Computed values

Compound & Symmetry & Theory & Result \\
\hline
monoclinic SiGe & P2_1 & GFN1-xTB (tight binding) & cell volume V 255.1 Å³; number of formula units Z 6 \\
4H-silicon carbide & - & PBEsol+D3 & cell volume V 83.37 Å³; number of formula units Z 4; volume per atom 10.42 Å³ \\
orthorhombic AgPS & Pnma & SevenNet-0 (machine-learned potential) & cell volume V (Z = 4) 262.5 Å³ \\
monoclinic manganese niobate & C2/m & PBEsol & cell volume V 223.5 Å³; number of atoms in the cell 18; volume per atom 12.42 Å³ \\
tetragonal YBa2Cu3O6 & P4/mmm & r2SCAN & cell volume V 176.5 Å³; number of atoms in the cell 12 \\
LaAgSb2 & P4/nmm & HSE06 & cell volume V (Z = 2) 212.5 Å³ \\
monoclinic silicon disulfide & C2/c & r2SCAN & cell volume V 1162 Å³; number of formula units Z 16 \\
monoclinic Tl2Hg3Te4 & C2/c & PBE & cell volume V 1278 Å³; number of atoms in the cell 36; volume per atom 35.50 Å³ \\
tetragonal Fe2Ru9Zn & P4/mmm & PBEsol & cell volume V (12 atoms) 154.6 Å³ \\
ZnSiN2 & R3m & CHGNet 0.3.0 (machine-learned potential) & cell volume V (hexagonal axes) 129.6 Å³; number of formula units Z 3 \\
orthorhombic CsLu2Br7 & Cmmm & PET-OMat-S (machine-learned potential) & cell volume V 709.0 Å³; number of formula units Z 2; volume per atom 35.45 Å³ \\
trigonal Ti3NbGa2N2 & P3m1 & SG4 & cell volume V (8 atoms) 103.6 Å³ \\
hexagonal In2SeS & P6_3mc & PET-OMat-S+D3(BJ) (machine-learned potential) & cell volume V 223.2 Å³; number of formula units Z 2 \\
hexagonal V4Ni3 & P6/mmm & PBEsol & cell volume V (Z = 1) 82.27 Å³; volume per atom 11.75 Å³ \\
KCu4As2 & R-3m & PBE & cell volume V (hexagonal axes, 21 atoms) 389.1 Å³ \\
triclinic C30H30N2O16Tm2 & P-1 & r2SCAN+rVV10 & cell volume V (80 atoms) 768.0 Å³ \\
tetragonal PrRhSi & P4/nmm & PBEsol & cell volume V 114.2 Å³; number of formula units Z 2 \\
Y2CN & R-3m & PBE & cell volume V (hexagonal axes, Z = 3) 187.4 Å³ \\
RbCoO6Cl & P312 & PBEsol & cell volume V (Z = 1) 119.6 Å³; volume per atom 13.29 Å³ \\
monoclinic AgBSe2 & Cc & HSE06 & cell volume V (Z = 4) 392.2 Å³ \\
HfRu2Ge & P4/mmm & PET-OMAD-S (machine-learned potential) & cell volume V 59.20 Å³; number of atoms in the cell 4; volume per atom 14.80 Å³ \\
Heusler Ni2CuSb & - & PBEsol & cell volume V (Z = 4) 205.5 Å³; volume per atom 12.84 Å³ \\
orthorhombic LaCuPt2Zn2 & Cccm & vdW-DF3-opt1 & cell volume V (24 atoms) 412.0 Å³ \\
tetragonal tin diselenide & P-4m2 & optB88-vdW & cell volume V (Z = 1) 95.14 Å³ \\
MgRh31 & Pm-3m & r2SCAN & cell volume V (32 atoms) 440.6 Å³ \\
hexagonal ThCoSi & P6_3/mmc & r2SCAN & cell volume V 115.6 Å³; number of atoms in the cell 6; volume per atom 19.26 Å³ \\
tetragonal CdCuO2 & P4/mmm & PET-OMat-S (machine-learned potential) & cell volume V (4 atoms) 47.49 Å³ \\
ZnAl2S2TeSe & P1 & r2SCAN & cell volume V (7 atoms) 169.4 Å³ \\
CaCuBi & P63mc & PBEsol & cell volume V 137.7 Å³; number of atoms in the cell 6 \\
orthorhombic LaO2 & Immm & PBEsol & cell volume V 193.2 Å³; number of formula units Z 4 \\
monoclinic titanium triselenide & P2_1/m & r2SCAN+rVV10 & cell volume V (8 atoms) 174.4 Å³ \\
monoclinic PbCr2I6 & C2/m & rVV10 & cell volume V 654.3 Å³; number of atoms in the cell 18; volume per atom 36.35 Å³ \\